{"formula": "c-boron phosphide", "xc": "GGA-PBE", "hole eff. mass (directional harmonic avg.) [m_e]": 0.282}